{"compound": "ZrTiMoIr", "space_group": "F-43m, #216", "system": "Mn_Ti center, 1 in every 8 substituted", "method": "DFT (r2SCAN)", "density of states within about 0.4 eV of the Fermi level [states/eV per atom]": 0.674, "spin polarisation near the Fermi level [%]": 12.81, "net spin moment of the cell [μB]": 0.911, "largest spin moment on one atom [μB]": 3.475}
{"compound": "CsCl-type YRh", "method": "hybrid DFT (HSE06)", "density of states within about 0.4 eV of the Fermi level [states/eV per atom]": 0.372}
{"compound": "Hf4CN2", "space_group": "P1, #1", "system": "P1 ordering, 75% unlike pairs", "method": "DFT (r2SCAN)", "density of states within about 0.4 eV of the Fermi level [states/eV per atom]": 0.278, "energy relative to the C2/m order [meV/atom]": -21.26}
{"compound": "zinc-blende GaBi", "space_group": "F-43m", "method": "DFT (PBEsol)", "density of states within about 0.4 eV of the Fermi level [states/eV per atom]": 0.119, "highest zone-centre vibration of the computed cell [cm⁻¹]": 185.6}
{"compound": "Pd9In2Sb", "space_group": "P4/mmm, #123", "method": "DFT (r2SCAN)", "density of states within about 0.4 eV of the Fermi level [states/eV per atom]": 0.568}
{"compound": "Ta6WMo", "space_group": "Cmmm, #65", "method": "DFT (r2SCAN)", "density of states within about 0.4 eV of the Fermi level [states/eV per atom]": 1.051, "energy relative to the I4/mmm order [meV/atom]": -0.481}
{"compound": "ZrTa2Ir9", "space_group": "P4/mmm, #123", "method": "WC", "density of states within about 0.4 eV of the Fermi level [states/eV per atom]": 0.495}
{"compound": "MgTi2O4", "space_group": "Fd-3m, #227", "system": "under biaxial strain of +3% in the (110) plane, other dimensions fixed", "method": "DFT (PBEsol)", "density of states within about 0.4 eV of the Fermi level [states/eV per atom]": 0.639, "energy relative to the unstrained cell [meV/atom]": 23.26, "mean in-plane stress, positive in tension [GPa]": 10.90}